Computed values

1. monoclinic TlGaSe2 (C2/c, no. 15): DFT-PBEsol conventional cell volume (64 atoms) 1764 Å³
2. C14 Laves phase NbFe2 (P6_3/mmc, no. 194): revPBE unit cell volume (12 atoms) 160.3 Å³, volume per atom 13.36 Å³